Calculated properties

Compound, Space group, Functional, ∂Eg/∂p [meV/GPa], Computed ∂Eg/∂(ln V) [eV], Computed rate of change of the minimum vertical gap with the natural logarithm of volume [eV], Bulk modulus under hydrostatic loading [GPa], experiment
trigonal SrZnO2, #152, r2SCAN meta-GGA, 37.4, -3.81, -3.78, 102, -
gallogermanate bromide sodalite (Na4Ga3Ge3O12Br), -, r2SCAN meta-GGA, 82.1, -4.66, -4.66, 56.7, -
tetragonal Bi2Cu2ZrO4S2, #139, r2SCAN meta-GGA, 31.7, -3.76, -6.02, 119, -
trigonal MgPtTeO6, #163, r2SCAN meta-GGA, 11.0, -1.34, -1.38, 123, -
β-AgI, P63mc, r2SCAN+rVV10, -0.3, 0.01, 0.01, 32.0, "bulk modulus 24 GPa (B4, 295 K)"
monoclinic Ca2YAgS4, #10, r2SCAN meta-GGA, -52.7, 3.56, 2.69, 67.5, -
hexagonal PbO, #186, r2SCAN+rVV10, -67.9, 1.79, 0.91, 26.3, PbO (phase not stated): bulk modulus 23.1 GPa
monoclinic Ca3WO6, #12, r2SCAN meta-GGA, 20.4, -2.60, -2.87, 128, -